Computed values

formula & symmetry & theory & L* & color coordinate a* & color parameter b* & metric chroma C*$_{ab}$ \\
\hline
orthorhombic Y$_3$RhPt$_2$ZnSn$_2$ & #38 & r²SCAN & 74 & 0.00 & -1 & 1 \\
bct tin & #139 & r²SCAN & 94 & 2 & 0.00 & 2 \\
ScSi3 & Cmcm & r²SCAN & 82 & -1 & 3 & 4 \\
cubic MoFe$_4$Ir & #216 & r²SCAN & 84 & -1 & 2 & 3 \\
orthorhombic LaAu$_{10}$Al$_2$ & #69 & r²SCAN & 86 & 0.00 & 8 & 8 \\
monoclinic CaNi$_2$Si$_3$ & #12 & r²SCAN & 76 & -1 & 4 & 4 \\
tetragonal ZrTaIr$_6$ & #123 & r²SCAN & 77 & -2 & -6 & 7 \\
BaMgAgGa2 & Imm2 & r²SCAN & 82 & -5 & 4 & 7 \\